Compound	Space group	Theory	Result
Lu4HfGe2O12	Cm	HSE06	net magnetic moment 0.0 μB per atom
Sb4SeTe5	R3m	r²SCAN+D3(BJ)	lattice constant a 4.240 Å; lattice constant c 60.94 Å